DFT results

[r2SCAN] BaCu4As3 (P4/mmm, tetragonal): real dielectric function ε1(633 nm) = -3.8, imaginary part of the dielectric function at 633 nm = 6.8
[PET-OMat-S (machine-learned potential)] B6PN3Sb2 (P3m1): softest optical mode frequency at q = 0 (negative if unstable) = 60.94 cm-1